{"compound": "rhombohedral perovskite GaLaO3", "method": "r2SCAN", "linear strain along a (%) per 1% increase in volume": 0.32, "percent c-axis strain at 1% volumetric strain": 0.35}
{"compound": "Cr2RbCs2Cl7", "space_group": "No. 139", "method": "HSE06", "calculated Eg^dir [eV]": 1.12}